DFT results

## ordered Li2AuIn0.5Al0.5 (space group P-4m2)
r²SCAN results
volume-specific absorption cross-section σ_abs/V of a small sphere in H₂O (400–700 nm): 53 μm²/μm³
volume-specific absorption cross-section σ_abs/V of a small sphere in H₂O (700–1350 nm): 1.4 μm²/μm³

## LaCuGa2 (space group Cmmm)
r²SCAN results
volume-specific absorption cross-section σ_abs/V of a small sphere in H₂O (400–700 nm): 19 μm²/μm³
volume-specific absorption cross-section σ_abs/V of a small sphere in H₂O (700–1350 nm): 6.9 μm²/μm³

## Sc4ZnGa3 (space group R-3m)
r²SCAN results
volume-specific absorption cross-section σ_abs/V of a small sphere in H₂O (400–700 nm): 13 μm²/μm³
volume-specific absorption cross-section σ_abs/V of a small sphere in H₂O (700–1350 nm): 3.0 μm²/μm³

## SrNiPdP2 (space group I-4m2)
r²SCAN results
volume-specific absorption cross-section σ_abs/V of a small sphere in H₂O (400–700 nm): 19 μm²/μm³
volume-specific absorption cross-section σ_abs/V of a small sphere in H₂O (700–1350 nm): 9.9 μm²/μm³

## Sc2MgPt (space group P4/mmm)
r²SCAN results
volume-specific absorption cross-section σ_abs/V of a small sphere in H₂O (400–700 nm): 27 μm²/μm³
volume-specific absorption cross-section σ_abs/V of a small sphere in H₂O (700–1350 nm): 7.2 μm²/μm³

## La2TiRh4Si3 (space group P-4m2)
r²SCAN results
volume-specific absorption cross-section σ_abs/V of a small sphere in H₂O (400–700 nm): 13 μm²/μm³
volume-specific absorption cross-section σ_abs/V of a small sphere in H₂O (700–1350 nm): 6.0 μm²/μm³

## SrAgSi3 (space group I4mm)
r²SCAN results
volume-specific absorption cross-section σ_abs/V of a small sphere in H₂O (400–700 nm): 11 μm²/μm³
volume-specific absorption cross-section σ_abs/V of a small sphere in H₂O (700–1350 nm): 5.2 μm²/μm³

## ScHf2NiCu2Al3 (space group Amm2)
r²SCAN results
volume-specific absorption cross-section σ_abs/V of a small sphere in H₂O (400–700 nm): 15 μm²/μm³
volume-specific absorption cross-section σ_abs/V of a small sphere in H₂O (700–1350 nm): 6.0 μm²/μm³

## BaAgGe (space group Imm2)
r²SCAN results
volume-specific absorption cross-section σ_abs/V of a small sphere in H₂O (400–700 nm): 13 μm²/μm³
volume-specific absorption cross-section σ_abs/V of a small sphere in H₂O (700–1350 nm): 3.6 μm²/μm³

## Mg2CuAl3 (space group P6_3/mmc)
r²SCAN results
volume-specific absorption cross-section σ_abs/V of a small sphere in H₂O (400–700 nm): 7.1 μm²/μm³
volume-specific absorption cross-section σ_abs/V of a small sphere in H₂O (700–1350 nm): 2.2 μm²/μm³

## ScMgAg (space group P-62m)
r²SCAN results
volume-specific absorption cross-section σ_abs/V of a small sphere in H₂O (400–700 nm): 28 μm²/μm³
volume-specific absorption cross-section σ_abs/V of a small sphere in H₂O (700–1350 nm): 5.0 μm²/μm³

## VFe2Ru (space group F-43m)
r²SCAN results
volume-specific absorption cross-section σ_abs/V of a small sphere in H₂O (400–700 nm): 8.0 μm²/μm³
volume-specific absorption cross-section σ_abs/V of a small sphere in H₂O (700–1350 nm): 3.6 μm²/μm³

## Ca5Au2Ga2 (space group Cmce)
r²SCAN results
volume-specific absorption cross-section σ_abs/V of a small sphere in H₂O (400–700 nm): 38 μm²/μm³
volume-specific absorption cross-section σ_abs/V of a small sphere in H₂O (700–1350 nm): 7.3 μm²/μm³

## Y2PdPt (space group Pmc2_1)
r²SCAN results
volume-specific absorption cross-section σ_abs/V of a small sphere in H₂O (400–700 nm): 19 μm²/μm³
volume-specific absorption cross-section σ_abs/V of a small sphere in H₂O (700–1350 nm): 6.8 μm²/μm³

## CsMo3S3 (space group P6_3/m)
r²SCAN results
volume-specific absorption cross-section σ_abs/V of a small sphere in H₂O (400–700 nm): 4.9 μm²/μm³
volume-specific absorption cross-section σ_abs/V of a small sphere in H₂O (700–1350 nm): 0.87 μm²/μm³

## Mg8Rh2Ga (space group C2/m)
r²SCAN results
volume-specific absorption cross-section σ_abs/V of a small sphere in H₂O (400–700 nm): 14 μm²/μm³
volume-specific absorption cross-section σ_abs/V of a small sphere in H₂O (700–1350 nm): 3.7 μm²/μm³